| compound | symmetry | method | Pugh's ratio B/G | longitudinal speed of sound [km s⁻¹] | transverse sound velocity [km s⁻¹] | Debye-averaged speed of sound [km s⁻¹] | Debye temperature [K] | minimum lattice thermal conductivity κ_min [W/(m K)] |
|---|---|---|---|---|---|---|---|---|
| NaLi2BO3 | P21/c, no. 14 | r2SCAN | 1.80 | 7.16 | 4.04 | 4.50 | 629 | 1.9 |